## CaS3O10 in P21/c, electrons
HSE06+SOC results
Seebeck coefficient at room temperature and a carrier concentration of 1e+18 cm⁻³: -470 uV/K
Seebeck coefficient at room temperature and a carrier concentration of 1e+19 cm⁻³: -275 uV/K
Seebeck coefficient at room temperature and a carrier concentration of 1e+20 cm⁻³: -106 uV/K
Seebeck coefficient at room temperature and a carrier concentration of 1e+21 cm⁻³: 7 uV/K